Simulation summary

tetragonal TaTiZnGa (space group No. 119) by r²SCAN+SOC => volume of the conventional unit cell (8 atoms) 124.3 Å³, volume per atom 15.54 Å³
orthorhombic MgAuZn (space group No. 74) by PBEsol => cell volume (Z = 4) 204.1 Å³
tetragonal Hf10ZnCd (space group No. 139) by vdW-DF3-opt1 => unit cell volume 496.5 Å³, number of atoms in the cell 24
tetragonal La2CoSb3 (space group No. 129) by r²SCAN+rVV10 => unit cell volume (72 atoms) 2001 Å³, volume per atom 27.79 Å³
trigonal Ga2NSb (space group No. 156) by AM05 => unit cell volume 76.81 Å³, number of formula units Z 1
K2MnInBr6 (space group P-1) by r²SCAN+U+rVV10 => cell volume V (Z = 4) 1244 Å³, volume per atom 31.09 Å³
rhombohedral Al7N4Sb3 (space group No. 160) by SevenNet-0 (machine-learned potential) => unit cell volume (hexagonal axes, 42 atoms) 707.1 Å³
orthorhombic SnGe2O6 (space group No. 21) by PET-OMAD-S (machine-learned potential) => volume of the unit cell 328.5 Å³, number of formula units Z 2, volume per atom 18.25 Å³
NaLiTa2O6 (space group R3) by r2SCAN => unit cell volume (hexagonal axes) 339.0 Å³, number of formula units Z 3
tetragonal PbTiO3 (space group No. 140) by PBEsol => conventional cell volume (20 atoms) 241.1 Å³
tetragonal NaLiCrO4 (space group No. 82) by PBEsol => cell volume 209.2 Å³, number of atoms in the cell 14
tetragonal Rb2MgCl2I2 (space group No. 139) by HSE06 => volume of the conventional unit cell 487.0 Å³, number of atoms in the cell 14, volume per atom 34.78 Å³